## CrNi12Zn3 [P4/mmm, No. 123]
r²SCAN results
plasma frequency: 3.54 eV
rms Fermi velocity: 2.60 ×10⁵ m/s
resistivity times mean free path: 13.2 ×10⁻¹⁶ Ω m²
lowest plasma frequency: 2.60 eV
highest plasma frequency: 3.92 eV
resistivity times mean free path along best axis: 11.0 ×10⁻¹⁶ Ω m²

## Hf4PtGe [P4/mcc]
r²SCAN results
plasma frequency: 2.94 eV
rms Fermi velocity: 2.82 ×10⁵ m/s
resistivity times mean free path: 18.6 ×10⁻¹⁶ Ω m²
lowest plasma frequency: 2.09 eV
highest plasma frequency: 4.16 eV
resistivity times mean free path along best axis: 11.0 ×10⁻¹⁶ Ω m²

## Ni5PtAl2 [Pbam, No. 55]
r²SCAN results
plasma frequency: 3.90 eV
rms Fermi velocity: 3.82 ×10⁵ m/s
resistivity times mean free path: 13.9 ×10⁻¹⁶ Ω m²
lowest plasma frequency: 3.79 eV
highest plasma frequency: 4.01 eV
resistivity times mean free path along best axis: 13.0 ×10⁻¹⁶ Ω m²

## Ca2MgRh4P3 [P-4m2]
r²SCAN results
plasma frequency: 3.46 eV
rms Fermi velocity: 4.72 ×10⁵ m/s
resistivity times mean free path: 21.1 ×10⁻¹⁶ Ω m²
lowest plasma frequency: 3.26 eV
highest plasma frequency: 3.82 eV
resistivity times mean free path along best axis: 18.1 ×10⁻¹⁶ Ω m²

## La4SiAsS2 [P2/m, No. 10]
r2SCAN+rVV10 results
plasma frequency: 3.27 eV
rms Fermi velocity: 6.44 ×10⁵ m/s
resistivity times mean free path: 29.6 ×10⁻¹⁶ Ω m²
lowest plasma frequency: 3.27 eV
highest plasma frequency: 3.29 eV
resistivity times mean free path along best axis: 29.1 ×10⁻¹⁶ Ω m²

## NbRuRhZn [F-43m, No. 216]
r²SCAN results
plasma frequency: 1.80 eV
rms Fermi velocity: 4.20 ×10⁵ m/s
resistivity times mean free path: 69.1 ×10⁻¹⁶ Ω m²

## HfNbSnB [P-3m1, No. 164]
r²SCAN results
plasma frequency: 3.46 eV
rms Fermi velocity: 4.17 ×10⁵ m/s
resistivity times mean free path: 20.9 ×10⁻¹⁶ Ω m²
lowest plasma frequency: 3.30 eV
highest plasma frequency: 3.54 eV
resistivity times mean free path along best axis: 19.2 ×10⁻¹⁶ Ω m²

## ErCuSn [P6_3/mmc, No. 194]
r²SCAN results
plasma frequency: 3.34 eV
rms Fermi velocity: 5.72 ×10⁵ m/s
resistivity times mean free path: 26.9 ×10⁻¹⁶ Ω m²
lowest plasma frequency: 2.35 eV
highest plasma frequency: 3.74 eV
resistivity times mean free path along best axis: 23.0 ×10⁻¹⁶ Ω m²

## Sc2Pd7Au3 [Fmmm, No. 69]
r²SCAN results
plasma frequency: 3.65 eV
rms Fermi velocity: 5.24 ×10⁵ m/s
resistivity times mean free path: 20.5 ×10⁻¹⁶ Ω m²
lowest plasma frequency: 2.67 eV
highest plasma frequency: 4.11 eV
resistivity times mean free path along best axis: 16.2 ×10⁻¹⁶ Ω m²

## PdPtTe4 [P2/m]
r2SCAN+rVV10 results
plasma frequency: 4.41 eV
rms Fermi velocity: 6.28 ×10⁵ m/s
resistivity times mean free path: 17.5 ×10⁻¹⁶ Ω m²
lowest plasma frequency: 4.11 eV
highest plasma frequency: 4.65 eV
resistivity times mean free path along best axis: 16.6 ×10⁻¹⁶ Ω m²

## TaB3 [C2/m, No. 12]
r²SCAN results
plasma frequency: 5.50 eV
rms Fermi velocity: 7.17 ×10⁵ m/s
resistivity times mean free path: 12.5 ×10⁻¹⁶ Ω m²
lowest plasma frequency: 5.10 eV
highest plasma frequency: 6.11 eV
resistivity times mean free path along best axis: 10.4 ×10⁻¹⁶ Ω m²

## TlMn3(CO3)4 [R32, No. 155]
r2SCAN+U results
plasma frequency: 0.37 eV
rms Fermi velocity: 1.24 ×10⁵ m/s
resistivity times mean free path: 573 ×10⁻¹⁶ Ω m²
lowest plasma frequency: 0.35 eV
highest plasma frequency: 0.38 eV
resistivity times mean free path along best axis: 528 ×10⁻¹⁶ Ω m²

## LaCoRhGe2 [I-4m2]
r²SCAN results
plasma frequency: 3.35 eV
rms Fermi velocity: 3.71 ×10⁵ m/s
resistivity times mean free path: 17.1 ×10⁻¹⁶ Ω m²
lowest plasma frequency: 3.10 eV
highest plasma frequency: 3.81 eV
resistivity times mean free path along best axis: 14.0 ×10⁻¹⁶ Ω m²

## LaPtZnAl2 [P4/nmm, No. 129]
r²SCAN results
plasma frequency: 4.40 eV
rms Fermi velocity: 5.25 ×10⁵ m/s
resistivity times mean free path: 14.6 ×10⁻¹⁶ Ω m²
lowest plasma frequency: 2.97 eV
highest plasma frequency: 4.97 eV
resistivity times mean free path along best axis: 11.5 ×10⁻¹⁶ Ω m²

## Sm2InGe2 [P4/mbm]
r²SCAN results
plasma frequency: 3.48 eV
rms Fermi velocity: 5.23 ×10⁵ m/s
resistivity times mean free path: 21.8 ×10⁻¹⁶ Ω m²
lowest plasma frequency: 3.15 eV
highest plasma frequency: 4.07 eV
resistivity times mean free path along best axis: 15.7 ×10⁻¹⁶ Ω m²

## CaIrGaSn [Cmc2_1, No. 36]
r²SCAN results
plasma frequency: 4.44 eV
rms Fermi velocity: 6.25 ×10⁵ m/s
resistivity times mean free path: 16.1 ×10⁻¹⁶ Ω m²
lowest plasma frequency: 3.32 eV
highest plasma frequency: 5.18 eV
resistivity times mean free path along best axis: 12.0 ×10⁻¹⁶ Ω m²

## Y6NiPt [Pmc21]
r²SCAN results
plasma frequency: 1.44 eV
rms Fermi velocity: 1.58 ×10⁵ m/s
resistivity times mean free path: 41.4 ×10⁻¹⁶ Ω m²
lowest plasma frequency: 1.34 eV
highest plasma frequency: 1.55 eV
resistivity times mean free path along best axis: 35.3 ×10⁻¹⁶ Ω m²

## SrPdAgSn2 [I-4m2, No. 119]
r²SCAN results
plasma frequency: 5.32 eV
rms Fermi velocity: 7.67 ×10⁵ m/s
resistivity times mean free path: 14.3 ×10⁻¹⁶ Ω m²
lowest plasma frequency: 5.00 eV
highest plasma frequency: 5.91 eV
resistivity times mean free path along best axis: 12.9 ×10⁻¹⁶ Ω m²

## CaZnGa3 [I4mm, No. 107]
r²SCAN results
plasma frequency: 5.41 eV
rms Fermi velocity: 10.8 ×10⁵ m/s
resistivity times mean free path: 19.5 ×10⁻¹⁶ Ω m²
lowest plasma frequency: 2.83 eV
highest plasma frequency: 6.32 eV
resistivity times mean free path along best axis: 14.8 ×10⁻¹⁶ Ω m²

## LiCo2Ge [Fm-3m, No. 225]
r²SCAN results
plasma frequency: 4.55 eV
rms Fermi velocity: 5.06 ×10⁵ m/s
resistivity times mean free path: 12.3 ×10⁻¹⁶ Ω m²

## Ca2RhZn3 [R-3m, No. 166]
r²SCAN results
plasma frequency: 4.42 eV
rms Fermi velocity: 5.00 ×10⁵ m/s
resistivity times mean free path: 13.5 ×10⁻¹⁶ Ω m²
lowest plasma frequency: 3.52 eV
highest plasma frequency: 4.81 eV
resistivity times mean free path along best axis: 11.7 ×10⁻¹⁶ Ω m²

## Ba4PtGa4 [P4_2/nmc, No. 137]
r²SCAN results
plasma frequency: 0.68 eV
rms Fermi velocity: 1.69 ×10⁵ m/s
resistivity times mean free path: 199 ×10⁻¹⁶ Ω m²
lowest plasma frequency: 0.63 eV
highest plasma frequency: 0.70 eV
resistivity times mean free path along best axis: 190 ×10⁻¹⁶ Ω m²

## ZrCrFe [C2/m, No. 12]
r²SCAN results
plasma frequency: 3.38 eV
rms Fermi velocity: 3.13 ×10⁵ m/s
resistivity times mean free path: 14.6 ×10⁻¹⁶ Ω m²
lowest plasma frequency: 3.01 eV
highest plasma frequency: 3.64 eV
resistivity times mean free path along best axis: 13.0 ×10⁻¹⁶ Ω m²

## IrPtIn2 [P4/mmm, No. 123]
r²SCAN results
plasma frequency: 6.25 eV
rms Fermi velocity: 10.5 ×10⁵ m/s
resistivity times mean free path: 13.8 ×10⁻¹⁶ Ω m²
lowest plasma frequency: 5.52 eV
highest plasma frequency: 7.49 eV
resistivity times mean free path along best axis: 10.6 ×10⁻¹⁶ Ω m²

## DyWC2 [Pnma]
r²SCAN results
plasma frequency: 3.25 eV
rms Fermi velocity: 4.39 ×10⁵ m/s
resistivity times mean free path: 21.9 ×10⁻¹⁶ Ω m²
lowest plasma frequency: 2.49 eV
highest plasma frequency: 3.81 eV
resistivity times mean free path along best axis: 17.2 ×10⁻¹⁶ Ω m²

## CaIrSn [P4/nmm, No. 129]
r²SCAN results
plasma frequency: 3.36 eV
rms Fermi velocity: 4.64 ×10⁵ m/s
resistivity times mean free path: 20.7 ×10⁻¹⁶ Ω m²
lowest plasma frequency: 2.86 eV
highest plasma frequency: 3.58 eV
resistivity times mean free path along best axis: 18.1 ×10⁻¹⁶ Ω m²

## IrAl4Ge [I4_1/amd, No. 141]
r²SCAN results
plasma frequency: 4.94 eV
rms Fermi velocity: 7.88 ×10⁵ m/s
resistivity times mean free path: 17.1 ×10⁻¹⁶ Ω m²
lowest plasma frequency: 4.92 eV
highest plasma frequency: 4.99 eV
resistivity times mean free path along best axis: 16.8 ×10⁻¹⁶ Ω m²

## Cr3NiP2 [Pmc2_1, No. 26]
r²SCAN results
plasma frequency: 1.49 eV
rms Fermi velocity: 1.45 ×10⁵ m/s
resistivity times mean free path: 34.6 ×10⁻¹⁶ Ω m²
lowest plasma frequency: 1.33 eV
highest plasma frequency: 1.68 eV
resistivity times mean free path along best axis: 28.2 ×10⁻¹⁶ Ω m²

## Cr3P2 [Pnma, No. 62]
r²SCAN results
plasma frequency: 1.01 eV
rms Fermi velocity: 1.49 ×10⁵ m/s
resistivity times mean free path: 78.3 ×10⁻¹⁶ Ω m²
lowest plasma frequency: 0.83 eV
highest plasma frequency: 1.20 eV
resistivity times mean free path along best axis: 57.2 ×10⁻¹⁶ Ω m²

## Sr5Sn3 [I4/mcm]
r²SCAN results
plasma frequency: 0.56 eV
rms Fermi velocity: 1.92 ×10⁵ m/s
resistivity times mean free path: 379 ×10⁻¹⁶ Ω m²
lowest plasma frequency: 0.51 eV
highest plasma frequency: 0.58 eV
resistivity times mean free path along best axis: 328 ×10⁻¹⁶ Ω m²

## Sr2Ni12P7 [P-6]
r²SCAN results
plasma frequency: 2.48 eV
rms Fermi velocity: 2.04 ×10⁵ m/s
resistivity times mean free path: 18.6 ×10⁻¹⁶ Ω m²
lowest plasma frequency: 1.62 eV
highest plasma frequency: 3.64 eV
resistivity times mean free path along best axis: 9.57 ×10⁻¹⁶ Ω m²

## Y6CTe3Se2 [C2/m]
r2SCAN+rVV10 results
plasma frequency: 3.17 eV
rms Fermi velocity: 4.87 ×10⁵ m/s
resistivity times mean free path: 24.6 ×10⁻¹⁶ Ω m²
lowest plasma frequency: 2.34 eV
highest plasma frequency: 3.54 eV
resistivity times mean free path along best axis: 20.0 ×10⁻¹⁶ Ω m²